Simulation summary

hexagonal PtNi2Cu3 (P-6m2); DFT-LDA; volume: 12 Å³ per atom
In2SnSe4 (C2/m); r2SCAN+rVV10 (remark: has imaginary modes; may be too low, without LO-TO splitting); highest phonon frequency: 207 cm-1
Ruddlesden-Popper Sr3Co2O7; HSE06 hybrid DFT; sizes of the largest moments within atomic spheres (Co): 2.60 μB; sizes of the largest moments within atomic spheres (O): 0.20 μB
cubic Lu2Ir2O7 (Fd-3m); r2SCAN meta-GGA; volume: 12 Å³ per atom
monoclinic Hf4FeC3P2 (P2_1/m); r2SCAN meta-GGA; formation energy: -1.0 eV per atom
orthorhombic MgCd2ZnO4 (Imma), Mg vacancy defect, in the growth that favours it most; r2SCAN with HSE06 band edges; formation energy with Fermi level at valence band top (charge +2): 3.39 eV; formation energy with Fermi level at valence band top (charge -1): 4.41 eV; formation energy with Fermi level at valence band top (charge -2): 4.76 eV
orthorhombic La3SbS6 (Cmc2_1), F dopant on a S site, site 8b at 0.16 0.02 0.29, in the growth that favours it most; r2SCAN+rVV10 with HSE06 band edges (remark: further charges may be stable); formation energy with Fermi level at valence band top (charge +1): 0.19 eV
SrSnO3/LaScO3 on LaScO3(001); a dielectric-dependent hybrid + spin-orbit coupling; hole barrier from the first layer into the second: -0.590 eV; computed first layer's gap: 4.25 eV; computed second layer's gap: 6.17 eV
orthorhombic Y11Al20VO48 (F222); r2SCAN meta-GGA; density: 4.53 g/cm³; energy above competing phases: 15 meV/atom; cohesive energy: 6.75 eV/atom
hexagonal yttrium antimonide(11-22) surface (P-6m2); r2SCAN meta-GGA; surface ionization energy: 4.3 eV
monoclinic KTe2O6 (C2/m); r2SCAN meta-GGA; energy above hull: 0.0 meV/atom; cohesive energy: 3.76 eV/atom; density: 4.94 g/cm³; formation energy with spin-orbit coupling: -1.248 eV/atom
cubic Ba2Ca6Pt (Fm-3m); r2SCAN meta-GGA; permittivity at 633 nm (ε1): -5.5; permittivity at 633 nm (ε2): 9.1
monoclinic Pb(N3)Cl (P2_1/m); r2SCAN meta-GGA; electron density of states mass: 2.4 m_e; effective density of conduction states at 300 K: 9.5e+19 per cm³; distance to the next conduction band: 0.00 eV; hole mass: 0.96 m_e; hole density of states mass: 2.8 m_e; effective density of valence states at 300 K: 1.2e+20 per cm³
SrMgCu2Zn2 (P-3m1), on the lattice of SrMgAu2Zn2; GGA-PBEsol (remark: without LO-TO splitting); highest zone-center phonon frequency: 220 cm⁻¹
VO(PO4) (P4/n); r2SCAN+rVV10 and r2SCAN; electron Frohlich coupling: 4.09; mean longitudinal polar phonon: 95 meV
tetragonal Cu4Ag3 (I4/mmm); r2SCAN meta-GGA; plasma frequency: 8.44 eV; rms Fermi velocity: 11.7 ×10⁵ m/s; resistivity times mean free path: 8.27 ×10⁻¹⁶ Ω m²; lowest plasma frequency: 8.16 eV; highest plasma frequency: 8.57 eV; resistivity times mean free path along best axis: 7.75 ×10⁻¹⁶ Ω m²
CdZnSe2 (P4/mmm); PET-OMAD-S (machine-learned potential); bulk modulus: 69 GPa
monoclinic CsSb2F7 (C2/c); r2SCAN shifted to the HSE06 gap; onset of direct absorption at 1 per μm: 5.92 eV; computed onset above band gap: 0.17 eV; onset of direct absorption at 10 per μm: 5.94 eV; direct absorption at 589 nm: 0.00 per μm; efficiency of an ideal solar cell 0.5 μm thick by direct absorption: 0.0 %
orthorhombic RhIr2 (Immm); r2SCAN meta-GGA; absorption of a small sphere in water (400 to 700 nm): 6.5 μm²/μm³; absorption of a small sphere in water (700 to 1350 nm): 1.7 μm²/μm³
trigonal Cu2GaCrO4 (P-3m1); r2SCAN+U; highest phonon frequency: 762 cm-1; mean phonon frequency: 364 cm-1; Debye temperature of the mean phonon frequency: 698 K; widest phonon gap: 17 cm-1; zero point energy: 67.7 meV/atom; isochoric specific heat at 298 K: 0.481 J/(g K)
orthorhombic Ca4CuZn3 (Pmm2); r2SCAN meta-GGA; states at the Fermi level: 0.67 per eV per atom
crystalline Ti3VC4 on amorphous ZrO2; r2SCAN with HSE06 band edges (remark: a learned potential made the glass; doubtful); hole barrier: 3.462 eV
monoclinic CaTiSnO5 (C2/c); GGA-PBEsol; hole mass (harmonic mean over directions): 1.825 m_e; highest zone-centre vibration of the computed cell: 809.9 cm⁻¹
monoclinic HfIr (P2_1/m), Ir-193 Moessbauer spectrometry; r2SCAN meta-GGA; isomer shift against Ir metal (Ir): 1.40 mm/s
Pm-3m HoMg(110)/P4_2/mnm TaO2(110); r2SCAN+rVV10; work of separation: 2.27 J/m²; shortest distance across: 2.04 Å; contact potential: 0.30 eV
orthorhombic BeCd2O3 (Imm2), -2.4% biaxial strain in the (001) plane, other dimensions held; r2SCAN meta-GGA; lowest optical phonon at the zone centre (negative if imaginary): 54.57 cm⁻¹
tetragonal Zr6PtPd (I4/mmm); MACE-MPA-0 (machine-learned potential); lowest optical phonon at the zone centre (negative if imaginary): 46.60 cm⁻¹
orthorhombic Na2VCl4 (Cmmm); r2SCAN+U; mean electron effective mass: 3.20 electron masses
microcline (KAlSi3O8); r2SCAN meta-GGA (remark: without LO-TO splitting); highest zone-center phonon frequency: 1145 cm⁻¹
Rb2CdPu3O12 (P1); r2SCAN meta-GGA; effective density of valence states at 300 K: 6.7e+20 per cm³; distance to the next valence band of its spin: 0.58 eV; distance to the valence top of the other spin: 0.74 eV
Mn2SSe2, 2D slab, two layers, turned 180°, Se over S; r2SCAN meta-GGA; density of states within about 0.2 eV of the Fermi level: 0.251 states/eV per atom; spin polarisation near the Fermi level: 99.99 %; largest spin moment on one atom: 4.024 μB
B2 NiMn (Pm-3m), +4.5% uniaxial strain along [111], other dimensions held; r2SCAN meta-GGA; lowest optical phonon at the zone centre (negative if imaginary): 218.2 cm⁻¹